Calculations on stannite-type copper cadmium tin sulphide with r2SCAN+SOC (remark: The undoped crystal's own electrons and holes change the coefficient by 10 μV/K or more up to 10¹⁸ per cm³ at 300 K, up to 10¹⁹ at 600 K and up to 10²⁰ at 900 K, and the second set's often at heavier doping and lower temperature too. Those values, of which some even have their sign reversed, hang on the gap, and on giving electrons and holes the same relaxation time. r2SCAN usually makes a gap too narrow. HSE06 gives these bands a gap of 1.07 eV) yield a thermopower S (undoped, T = 300 K) of -361 uV/K, a thermopower S (undoped, T = 600 K) of -162 uV/K and a thermopower S (undoped, T = 900 K) of -105 uV/K.

With r2SCAN+SOC, we obtain for Cu2ZnSnSe3S (P1) (remark: The undoped crystal's own electrons and holes change the coefficient by 10 μV/K or more up to 10¹⁸ per cm³ at 300 K, up to 10¹⁹ at 600 K and up to 10²⁰ at 900 K, and the second set's often at heavier doping and lower temperature too. Those values, of which some even have their sign reversed, hang on the gap, and on giving electrons and holes the same relaxation time. r2SCAN usually makes a gap too narrow. HSE06 gives these bands a gap of 0.86 eV) an intrinsic S(300 K) along the σ_max axis of -226 uV/K, an intrinsic S(600 K) along the σ_max axis of -116 uV/K, an intrinsic S(900 K) along the σ_max axis of -93 uV/K, a Seebeck coefficient S of the undoped material at 300 K along the axis of second-highest conductivity of -240 uV/K, a Seebeck coefficient S of the undoped material at 600 K along the axis of second-highest conductivity of -110 uV/K and a Seebeck coefficient S of the undoped material at 900 K along the axis of second-highest conductivity of -93 uV/K.

Calculations on Cd4Te3Se (P-43m) with r2SCAN+SOC (remark: The undoped crystal's own electrons and holes change the coefficient by 10 μV/K or more up to 10¹⁸ per cm³ at 900 K, and the second set's often at heavier doping and lower temperature too. Those values hang on the gap, and on giving electrons and holes the same relaxation time. r2SCAN usually makes a gap too narrow. HSE06 gives these bands a gap of 1.17 eV) yield a thermopower S (undoped, T = 600 K) of -498 uV/K and a thermopower S (undoped, T = 900 K) of -329 uV/K.

With r2SCAN+SOC, we obtain for strontium calcium phosphide (SrCaP2) (P-62m) (remark: The undoped crystal's own electrons and holes change the coefficient by 10 μV/K or more up to 10¹⁹ per cm³ at 900 K, and the second set's often at heavier doping and lower temperature too. Those values hang on the gap, and on giving electrons and holes the same relaxation time. r2SCAN usually makes a gap too narrow. HSE06 gives these bands a gap of 1.11 eV) a Sa (undoped, 600 K) of 528 uV/K, a Sa (undoped, 900 K) of 399 uV/K, a Seebeck tensor component Scc at 600 K without doping of -427 uV/K and a Seebeck tensor component Scc at 900 K without doping of -331 uV/K.

Calculations on rhombohedral Bi2Se3 (R-3m) with HSE06+SOC yield a Sa (undoped, 300 K) of -102 uV/K, a Sa (undoped, 600 K) of -88 uV/K and a Seebeck tensor component Scc at 900 K without doping of 162 uV/K.

With r2SCAN+SOC, we obtain for PtSnSe (Pca21) (remark: The undoped crystal's own electrons and holes change the coefficient by 10 μV/K or more up to 10¹⁹ per cm³ at 600 K and up to 10²⁰ at 900 K, and the second set's often at heavier doping and lower temperature too. Those values, of which some even have their sign reversed, hang on the gap, and on giving electrons and holes the same relaxation time. r2SCAN usually makes a gap too narrow. HSE06 gives these bands a gap of 0.67 eV) a thermopower S (undoped, T = 300 K) of -283 uV/K, a thermopower S (undoped, T = 600 K) of -144 uV/K and a thermopower S (undoped, T = 900 K) of -97 uV/K.

Calculations on ScSbSe3 (P21/m) with HSE06+SOC yield a thermopower S (undoped, T = 600 K) of 86 uV/K and a thermopower S (undoped, T = 900 K) of 68 uV/K.

Calculations on bismuth tin sulfide (Bi4SnS7) (P-3m1) with r2SCAN+SOC (remark: The undoped crystal's own electrons and holes change the coefficient by 10 μV/K or more up to 10¹⁸ per cm³ at 300 K, up to 10²⁰ at 600 K and up to 10²⁰ at 900 K, and the second set's often at heavier doping and lower temperature too. Those values, of which some even have their sign reversed, hang on the gap, and on giving electrons and holes the same relaxation time. r2SCAN usually makes a gap too narrow. HSE06 gives these bands a gap of 0.50 eV) yield a Sa (undoped, 300 K) of -299 uV/K, a Sa (undoped, 600 K) of -154 uV/K and a Sa (undoped, 900 K) of -121 uV/K.

With r2SCAN+SOC, we obtain for CaAs (P-62m) (remark: The undoped crystal's own electrons and holes change the coefficient by 10 μV/K or more up to 10¹⁹ per cm³ at 300 K, up to 10²⁰ at 600 K and up to 10²⁰ at 900 K, and the second set's often at heavier doping and lower temperature too. Those values, of which some even have their sign reversed, hang on the gap, and on giving electrons and holes the same relaxation time. r2SCAN can close a real gap. HSE06 gives these bands a gap of 0.27 eV) a Sa (undoped, 300 K) of 137 uV/K, a Sa (undoped, 600 K) of 165 uV/K, a Sa (undoped, 900 K) of 188 uV/K, a Seebeck tensor component Scc at 300 K without doping of -203 uV/K, a Seebeck tensor component Scc at 600 K without doping of -212 uV/K and a Seebeck tensor component Scc at 900 K without doping of -210 uV/K.

With HSE06+SOC, we obtain for stannite Cu2HgSnS4 a thermopower S (undoped, T = 600 K) of -400 uV/K and a thermopower S (undoped, T = 900 K) of -251 uV/K.

Calculations on tetraindium tritelluride (Pnnm) with r2SCAN+SOC (remark: The undoped crystal's own electrons and holes change the coefficient by 10 μV/K or more up to 10¹⁸ per cm³ at 600 K and up to 10¹⁹ at 900 K, and the second set's often at heavier doping and lower temperature too. Those values, of which some even have their sign reversed, hang on the gap, and on giving electrons and holes the same relaxation time. r2SCAN usually makes a gap too narrow. HSE06 gives these bands a gap of 0.44 eV) yield a Seebeck tensor component Scc at 300 K without doping of -244 uV/K, a Seebeck tensor component Scc at 600 K without doping of -74 uV/K and a Seebeck tensor component Scc at 900 K without doping of -24 uV/K.

With r2SCAN+SOC, we obtain for CdIn4P4Se (R3m) (remark: The undoped crystal's own electrons and holes change the coefficient by 10 μV/K or more up to 10¹⁸ per cm³ at 900 K, and the second set's often at heavier doping and lower temperature too. Those values hang on the gap, and on giving electrons and holes the same relaxation time. r2SCAN usually makes a gap too narrow. HSE06 gives these bands a gap of 1.24 eV) a thermopower S (undoped, T = 600 K) of -604 uV/K and a thermopower S (undoped, T = 900 K) of -398 uV/K.

With HSE06+SOC, we obtain for lead monotelluride (P63/mmc) a Sa (undoped, 300 K) of 48 uV/K, a Sa (undoped, 600 K) of 35 uV/K, a Sa (undoped, 900 K) of 24 uV/K, a Seebeck tensor component Scc at 600 K without doping of -20 uV/K and a Seebeck tensor component Scc at 900 K without doping of -16 uV/K.

With r2SCAN+SOC, we obtain for barium indium arsenide (BaIn2As2) (P2/m) (remark: The undoped crystal's own electrons and holes change the coefficient by 10 μV/K or more up to 10¹⁸ per cm³ at 600 K and up to 10¹⁹ at 900 K, and the second set's often at heavier doping and lower temperature too. Those values hang on the gap, and on giving electrons and holes the same relaxation time. r2SCAN usually makes a gap too narrow. HSE06 gives these bands a gap of 0.67 eV) an intrinsic S(300 K) along the σ_max axis of -138 uV/K, an intrinsic S(600 K) along the σ_max axis of -99 uV/K, an intrinsic S(900 K) along the σ_max axis of -55 uV/K, a Seebeck coefficient S of the undoped material at 300 K along the axis of second-highest conductivity of -640 uV/K, a Seebeck coefficient S of the undoped material at 600 K along the axis of second-highest conductivity of -337 uV/K and a Seebeck coefficient S of the undoped material at 900 K along the axis of second-highest conductivity of -242 uV/K.

With HSE06+SOC, we obtain for cesium gold oxide (Cs7Au5O2) (Immm) a thermopower S (undoped, T = 900 K) of -875 uV/K.

With HSE06+SOC, we obtain for tungsten molybdenum sulfide (WMo2S6) (P3m1) a Sa (undoped, 900 K) of -161 uV/K.